Formula, Symmetry, Theory, CIELAB lightness L*, Color coordinate a*, Color parameter b*, CIELAB chroma C*
Y4Pd3Al16, P4/mmm, r²SCAN, 80, 0.00, -1, 1
tetragonal Ga₄PtRu₂, I4/mmm, r²SCAN, 75, 3, 2, 4
trigonal BiFeO₆Sb, P312, r²SCAN+U, 47, -9, -3, 9
tetragonal Ba₂GaGe₄Mg₃, P4̄m2, r²SCAN, 75, -2, -4, 5
tetragonal Co₂MgTa₂, P4/mbm, r²SCAN, 77, 1, -1, 2
trigonal As₃La₂Sr, P3̄m1, r²SCAN+rVV10, 55, 4, -5, 7
Zr2PdPtCu2In2, P-4m2, r²SCAN, 71, 4, 1, 4
ScRh3Si2, Imma, r²SCAN, 77, 2, 6, 7
monoclinic Au₄Ca₃Zn₇, C2/m, r²SCAN, 88, -1, 5, 5
tetragonal Fr₂INa, P4/mmm, r²SCAN+rVV10, 64, 0.00, 34, 34
Mg4Au5Ga, P4/mmm, r²SCAN, 94, -1, 0.00, 1